Computed values

Y4AsP2S (P2/m, #10) by r2SCAN → ε″ (interband, 0.5 eV) 3.1, ε″ (interband, 0.75 eV) 0.79, ε″ (interband, 1 eV) 0.40, ε″ (interband, 1.25 eV) 0.28, ε″ (interband, 1.5 eV) 0.88, ε″ (interband, 2 eV) 4.7
(Ta0.25Nb0.75)2O5 (C2/c, #15), substitutionally disordered alloy by r2SCAN → E_mix 0.8 meV atom⁻¹, regular-solution interaction parameter 0.014 eV per shared site, theoretical density 6.10 g cm⁻³, unit-cell volume increase over the Vegard value 0.0 %
intermetallic BaMgRhIn3 (Pmma, #51) by r2SCAN → Mg quadrupolar coupling magnitude 16.1 MHz, max. NQR freq. (Mg) 4.78 MHz, EFG V_zz (Rh) -2.69 ×10²¹ V/m², asymmetry parameter of the electric field gradient at Rh 0.14
ordered ScSe0.25S0.75 (Cmmm, #65) by PET-OMAD-S (machine-learned potential) → cell volume per atom 17.7 Å³ per atom
intermetallic La3Pt4 (R-3, #148) by r2SCAN → u_rms of La along c at 298 K 0.097 angstrom, root-mean-square displacement of lanthanum perpendicular to the c axis at 298 K 0.106 angstrom, u_rms of Pt along c at 298 K 0.112 angstrom, root-mean-square displacement of platinum perpendicular to the c axis at 298 K 0.118 angstrom
L21 MgNi2Sb by r²SCAN+rVV10 → theoretical energy band gap 0.00 eV
Ag2SiS3 (Cmc21, #36) by r²SCAN + SOC → Seebeck coefficient α at 900 K without doping -587 μV/K
intermetallic Y2MnFe (R3m, #160) by r²SCAN+rVV10 → ε″ (interband, 0.5 eV) 60, ε″ (interband, 0.75 eV) 30, ε″ (interband, 1 eV) 24, ε″ (interband, 1.25 eV) 24, ε″ (interband, 1.5 eV) 25, ε″ (interband, 2 eV) 15